| Crystal | Space group | Case | Functional | Result | experiment |
|---|---|---|---|---|---|
| tetragonal CuGa$_3$P$_2$Se$_2$ | #115 | - | PET-OMAD-S (machine-learned potential) | lowest q = 0 optical phonon frequency ν$_{opt}$ (minus sign if imaginary) 62.54 1/cm; linear CTE α$_{avg}$ (300 K) 6.740 ppm/K; mean Gruneisen parameter ⟨γ⟩ (300 K) 0.814; isobaric heat capacity at room temperature 183.28 J/(mol K); entropy at 298.15 K 252.56 J/(mol K) | - |
| TiTaMo2 | F-43m | - | PET-OMAD-S (machine-learned potential) | lowest q = 0 optical phonon frequency ν$_{opt}$ (minus sign if imaginary) 157.1 1/cm; linear CTE α$_{avg}$ (300 K) 6.707 ppm/K; mean Gruneisen parameter ⟨γ⟩ (300 K) 1.609; isobaric heat capacity at room temperature 94.28 J/(mol K); entropy at 298.15 K 125.24 J/(mol K) | - |
| cubic Hf$_3$TaN | #221 | - | PBEsol | lowest q = 0 optical phonon frequency ν$_{opt}$ (minus sign if imaginary) 121.5 1/cm; linear CTE α$_{avg}$ (300 K) 5.577 ppm/K; mean Gruneisen parameter ⟨γ⟩ (300 K) 1.393; isobaric heat capacity at room temperature 113.40 J/(mol K); entropy at 298.15 K 169.40 J/(mol K) | - |
| Mg2SrO3 | P-3m1 | - | PET-OMAD-S (machine-learned potential) | lowest q = 0 optical phonon frequency ν$_{opt}$ (minus sign if imaginary) 129.0 1/cm; linear CTE α$_{avg}$ (300 K) 12.67 ppm/K; linear thermal expansivity normal to the c-axis at room temperature 7.105 ppm/K; linear thermal expansion coefficient parallel to the c axis at room temperature 23.80 ppm/K; mean Gruneisen parameter ⟨γ⟩ (300 K) 1.632; isobaric heat capacity at room temperature 125.76 J/(mol K) | - |
| M'-lutetium tantalate (LuTaO4) | - | - | PET-OMAD-S (machine-learned potential) | lowest q = 0 optical phonon frequency ν$_{opt}$ (minus sign if imaginary) 66.75 1/cm; linear CTE α$_{avg}$ (300 K) 6.772 ppm/K; mean Gruneisen parameter ⟨γ⟩ (300 K) 0.875; isobaric heat capacity at room temperature 119.34 J/(mol K); entropy at 298.15 K 136.38 J/(mol K) | - |
| elpasolite Cs$_2$KAlF$_6$ | - | - | r²SCAN | lowest q = 0 optical phonon frequency ν$_{opt}$ (minus sign if imaginary) 73.40 1/cm; linear CTE α$_{avg}$ (300 K) 25.15 ppm/K; mean Gruneisen parameter ⟨γ⟩ (300 K) 1.588; isobaric heat capacity at room temperature 223.6 J/(mol K); entropy at 298.15 K 296.4 J/(mol K) | - |
| orthorhombic SrLuCuS$_3$ | #63 | - | r²SCAN | lowest q = 0 optical phonon frequency ν$_{opt}$ (minus sign if imaginary) 48.79 1/cm; linear CTE α$_{avg}$ (300 K) 14.21 ppm/K; mean Gruneisen parameter ⟨γ⟩ (300 K) 1.470; isobaric heat capacity at room temperature 142.02 J/(mol K); entropy at 298.15 K 201.18 J/(mol K) | - |
| cubic TiNb$_2$Mo | #225 | - | PBEsol | lowest q = 0 optical phonon frequency ν$_{opt}$ (minus sign if imaginary) 166.7 1/cm; linear CTE α$_{avg}$ (300 K) 7.272 ppm/K; mean Gruneisen parameter ⟨γ⟩ (300 K) 1.638; isobaric heat capacity at room temperature 99.28 J/(mol K); entropy at 298.15 K 133.92 J/(mol K) | - |
| cubic RhBiS | #198 | - | PBEsol | lowest q = 0 optical phonon frequency ν$_{opt}$ (minus sign if imaginary) 77.92 1/cm; linear CTE α$_{avg}$ (300 K) 7.957 ppm/K; mean Gruneisen parameter ⟨γ⟩ (300 K) 1.545; isobaric heat capacity at room temperature 69.84 J/(mol K); entropy at 298.15 K 93.75 J/(mol K) | - |
| marcasite FeS2 | Pnnm | at 8 GPa | r²SCAN | lowest q = 0 optical phonon frequency ν$_{opt}$ (minus sign if imaginary) 220.2 1/cm; linear CTE α$_{avg}$ (300 K) 6.043 ppm/K; mean Gruneisen parameter ⟨γ⟩ (300 K) 1.378; isobaric heat capacity at room temperature 59.58 J/(mol K); entropy at 298.15 K 47.79 J/(mol K) | FeS2 (marcasite, Pnnm) at ambient pressure: heat capacity = 62 J/(mol K), standard entropy = 53.9 J/(mol K) (298.15 K); FeS2 (pyrite, Pa-3) at ambient pressure: linear thermal expansion coefficient = 9.08 10⁻⁶/K (313 K), Grüneisen parameter = 1.47 |
| orthorhombic ZrPdSi | #62 | - | PET-OMAD-S (machine-learned potential) | lowest q = 0 optical phonon frequency ν$_{opt}$ (minus sign if imaginary) 112.9 1/cm; linear CTE α$_{avg}$ (300 K) 8.825 ppm/K; mean Gruneisen parameter ⟨γ⟩ (300 K) 1.764; isobaric heat capacity at room temperature 68.85 J/(mol K); entropy at 298.15 K 84.48 J/(mol K) | - |
| monoclinic WAlO$_4$ | #14 | - | PBEsol | lowest q = 0 optical phonon frequency ν$_{opt}$ (minus sign if imaginary) 98.46 1/cm; linear CTE α$_{avg}$ (300 K) 3.789 ppm/K; mean Gruneisen parameter ⟨γ⟩ (300 K) 0.875; isobaric heat capacity at room temperature 111.24 J/(mol K); entropy at 298.15 K 97.44 J/(mol K) | - |